Computed values

Within DD-RSH-CAM, F on the Se site in ordered ZnSe0.5S0.5 (space group P-4m2) is found to have a (+1/-1) transition level above the valence band of 2.52 eV and a (+1/-1) transition level below the conduction band of 0.86 eV.